{"compound": "Cu₇In", "space_group": "Fm-3m, no. 225", "method": "DFT (PBEsol)", "unit cell volume [Å³]": 400.5, "number of formula units Z": 4}